Q: What does r2SCAN+rVV10 give for C14H24Si2 (C2/m)?
A: The electrons per atom (filled shells, Si 3p) is 1.9, the electrons per atom (filled shells, C 2p) is 3.4, the band centre from the valence band top (filled shells, C 2p) is -3.28 eV, the electrons per atom (filled shells, H 1s) is 0.7 and the band centre from the valence band top (filled shells, H 1s) is -4.93 eV.

Q: What does r2SCAN give for tetragonal Cu2AuAlSe4 (I-42m)?
A: The absorption of a small sphere in water (400 to 700 nm) is 6.6 μm²/μm³ and the absorption of a small sphere in water (700 to 1350 nm) is 32 μm²/μm³.

Task: estimate the r2SCAN result for monoclinic CsRuH2F8 (C2/m).
Answer: mean Bader basin volume (Cs) 36.6 Å³, mean Bader basin volume (Ru) 9.3 Å³, mean Bader basin volume (H) 1.1 Å³ and mean Bader basin volume (F) 16.3 Å³

Task: estimate the r2SCAN result for cubic ScFe4Sn (F-43m).
Answer: absorption of a small sphere in water (400 to 700 nm) 14 μm²/μm³ and absorption of a small sphere in water (700 to 1350 nm) 5.1 μm²/μm³

Task: estimate the r2SCAN result for cubic NpSn3 (Pm-3m).
Answer: interband ε2 (0.5 eV) 88, interband ε2 (0.75 eV) 71, interband ε2 (1 eV) 63, interband ε2 (1.25 eV) 44, interband ε2 (1.5 eV) 31 and interband ε2 (2 eV) 24

Task: estimate the r2SCAN+rVV10 with HSE06 band edges result for a film of PbTe(100) (Fm-3m) on GeSe(100) (Pnma).
Answer: valence offset (film less substrate) -0.107 eV and conduction offset (film less substrate) -1.05 eV

Q: What does r2SCAN with HSE06 band edges give for an oxygen monovacancy (V_O) in α-silver gallium oxide (R-3m) (remark: further charges may be stable)?
A: The transition level above valence band (+2/+1) is 0.91 eV, the transition level below conduction band (+2/+1) is 1.11 eV, the transition level above valence band (+1/0) is 1.29 eV and the transition level below conduction band (+1/0) is 0.72 eV.

Q: What does r2SCAN give for cubic ytterbium stannate (Fd-3m)?
A: The nearest neighbours (Sn–O) is 2.05 Å and the nearest neighbours (Yb–O) is 2.23 Å.

Q: What does DD-RSH-CAM give for interstitial hydrogen (H_i) in hexagonal yttrium indium oxide (P63cm)?
A: The transition level above valence band (+1/-1) is 4.32 eV and the transition level below conduction band (+1/-1) is 0.45 eV.

Task: estimate the r2SCAN+rVV10 result for tetragonal C8H9CuF8N4Sb (P4/nmm).
Answer: computed least direct gap 1.65 eV and computed band gap with spin-orbit coupling 1.63 eV

Q: What does r2SCAN give for tetragonal Sr2CaAg3Sn4 (P-4m2)?
A: The colour CIELAB (L*) is 77, the colour CIELAB (a*) is 2, the colour CIELAB (b*) is 5 and the colour CIELAB (C*) is 5.

Task: estimate the r2SCAN result for orthorhombic Mn13Fe3 (Amm2).
Answer: formation energy 0.04 eV per atom